* ZnIn2Te4 (I-4): DFT-r2SCAN unit cell volume 480.9 Å³, number of formula units Z 2
* C3 Fe4 Sr1 (P4/mmm, #123): DFT-r2SCAN unit cell volume 94.80 Å³, number of atoms in the cell 8
* Ca1 In1 (I4/mmm, #139): DFT-r2SCAN volume of the conventional unit cell (16 atoms) 450.4 Å³
* I6 In2 Rb1 Y1 (R3, #146): PET-MAD-S 1.6 (machine-learned potential) conventional cell volume (hexagonal axes) 1437 Å³, number of formula units Z 3
* Hf1 Ni9 Ti2 (P4/mmm, #123): DFT-r2SCAN volume of the conventional unit cell 141.6 Å³, number of atoms in the cell 12
* Au1 Cu2 Ge1 (Cmmm, #65): DFT-r2SCAN unit cell volume 2501 Å³, number of atoms in the cell 160, volume per atom 15.63 Å³
* La2YLuO6 (P3m1): MACE-MPA-0 (machine-learned potential) cell volume V (10 atoms) 148.8 Å³
* Ag1 Br1 Cl1 Na1 (P-6m2, #187): r2SCAN+rVV10 unit cell volume (Z = 1) 109.4 Å³
* Ag1 Au1 Br2 Cl2 (P-1, #2): SevenNet-0+D3(BJ) (machine-learned potential) unit cell volume (Z = 2) 309.2 Å³, volume per atom 25.77 Å³
* Ba2 F2 Te1 (I4/mmm, #139): r2SCAN+rVV10 volume of the unit cell (10 atoms) 263.8 Å³, volume per atom 26.38 Å³
* antifluorite magnesium plumbide: PBEsol, at 300 K with vibrations, on the crystal relaxed again in that cell volume V 325.9 Å³, number of formula units Z 4
* Al2 Lu1 O6 Y1 (R32, #155): DFT-PBEsol volume of the conventional unit cell (hexagonal axes) 296.7 Å³, number of atoms in the cell 30
* Mn1 Pt2 (Immm, #71): DFT-HSE06 (remark: not the ground state) cell volume (Z = 2) 92.26 Å³
* Ag6 Co1 (R-3m, #166): DFT-r2SCAN cell volume V (hexagonal axes, 21 atoms) 352.2 Å³, volume per atom 16.77 Å³
* Ru3 Ti2 Zr1 (P4/mmm, #123): AM05 cell volume V 90.47 Å³, number of formula units Z 1
* Ca2 Mo1 N3 (P-1, #2): DFT-HSE06 conventional cell volume 180.5 Å³, number of atoms in the cell 12
* CoCuSn (P63/mmc): DFT-PBEsol volume of the unit cell 83.15 Å³, number of atoms in the cell 6
* Ca1 Sn1 Te2 (P4/mmm, #123): DFT-HSE06 unit cell volume (Z = 1) 129.7 Å³
* Mn1 Ni2 Pd1 Pt2 (P2/m, #10): PET-OMat-S (machine-learned potential) cell volume (6 atoms) 82.29 Å³
* MgHfZr2 (P4/mmm): DFT-r2SCAN cell volume V (4 atoms) 91.80 Å³
* KAgZn3O4 (Cm): DFT-r2SCAN cell volume (Z = 2) 242.3 Å³
* Al3P2As (I-4m2): DFT-r2SCAN unit cell volume (12 atoms) 254.9 Å³
* Cd1 F6 Mg1 Rb2 (Fm-3m, #225): SevenNet-l3i5+D3(BJ) (machine-learned potential) conventional cell volume (40 atoms) 621.4 Å³, volume per atom 15.54 Å³
* matlockite (lead chlorofluoride) (P4/nmm, #129): r2SCAN+rVV10 unit cell volume (6 atoms) 120.1 Å³, volume per atom 20.01 Å³
* Hf6 N9 Sc8 (R-3m, #166): DFT-r2SCAN cell volume (hexagonal axes) 952.2 Å³, number of atoms in the cell 69
* Si2 Sn1 Y2 (P4/mbm, #127): DFT-r2SCAN unit cell volume 222.9 Å³, number of formula units Z 2, volume per atom 22.29 Å³
* Na1 Se3 Tl1 U1 (P21/m, #11): r2SCAN+rVV10 unit cell volume 335.8 Å³, number of formula units Z 2
* Cu2 S2 Si1 Te1 (Cc, #9): PET-OMat-S (machine-learned potential) volume of the unit cell (24 atoms) 489.2 Å³
* MgMoO4·H2O (Fddd, #70): DFT-r2SCAN unit cell volume 2317 Å³, number of atoms in the cell 144
* copper gallium sulfide (Fdd2, #43): MACE-MPA-0 (machine-learned potential) unit cell volume 614.5 Å³, number of atoms in the cell 32
* Ga1 Rh6 Sn1 (Cmmm, #65): DFT-HSE06 unit-cell volume (Z = 2) 228.7 Å³
* In1 Li1 P2 Se6 (P-31c, #163): r2SCAN+rVV10 cell volume 480.0 Å³, number of formula units Z 2, volume per atom 24.00 Å³